## LiMo2O4 in Imma, #74
r²SCAN+U+rVV10 results
E_f: -2.0 eV per atom

## AgZn in I41/amd
r2SCAN meta-GGA results
dNN(Ag–Zn): 2.72 Å

## BaIn2Ge2 in P-3m1
r2SCAN meta-GGA results
plasma frequency: 1.65 eV
root-mean-square Fermi velocity: 5.97 ×10⁵ m/s
resistivity–mean free path product (ρλ): 116 ×10⁻¹⁶ Ω m²
lowest Drude plasma frequency: 1.13 eV
ωp,max: 1.85 eV
ρ0λ along the best axis: 98.3 ×10⁻¹⁶ Ω m²

## Au2SrZn3 in C2/m, #12
r2SCAN meta-GGA results
DOS at EF: 0.30 per eV per atom